DFT results

linear response in r2SCAN gives Ni4Si in I4/m a dimensionless e-ph coupling constant of 0.17.